crystal; space group; functional; energy of formation [eV/atom]
RbSn3As3; Pnma; r2SCAN+rVV10; -0.33